ZrSSe [P-3m1] was studied in PET-OMat-S+D3(BJ) (machine-learned potential), where its unit cell volume equals 138.7 Å³ and its number of atoms in the cell equals 6.